Calculated properties

PBEsol gives Fe2NiPt5 (I4/mmm) (remark: another spin order may be lower) a magnetic moment of 8.97 μB/formula unit.

PBEsol predicts that CuPdTe2 (P-3m1) has a magnetic moment of 0.00 μB/formula unit.

PBE predicts that rutile VO2 (P42/mnm) has a magnetic moment of 1.00 μB/formula unit.

LAK predicts that TiAgPt2 (P4/mmm) (remark: another spin order may be lower) has a magnetic moment of 1.00 μB/formula unit.

r²SCAN+rVV10 predicts that Ba2IrPdI (P-6m2) has a magnetic moment of 0.00 μB/formula unit.

PBE gives ThAs2O7 (Cmcm) a magnetic moment of 0.00 μB/formula unit.

r²SCAN+rVV10 gives Ca5As4P4 (C2/m) a magnetic moment of 0.00 μB/formula unit.

r²SCAN predicts that Cs2NaRuF6 (Fm-3m) has a magnetic moment of 0.00 μB/formula unit.

r²SCAN predicts that Re4FeOs3 (P-6m2) has a magnetic moment of 0.00 μB/formula unit.

r²SCAN+rVV10 gives BaAs3 (C2/m) a magnetic moment of 0.00 μB/formula unit.

r²SCAN gives Fr2(HF2)F2 (P4/mmm) a magnetic moment of 0.00 μB/formula unit.

r²SCAN predicts that Li2MgTa2Nb2O8 (Pm) has a magnetic moment of 0.00 μB/formula unit.